Compound; Symmetry; Method; Full-matrix-element hole mobility [cm²/Vs]
AgCdInS3; Cm; full matrix elements in PBEsol, on HSE06's bands; 30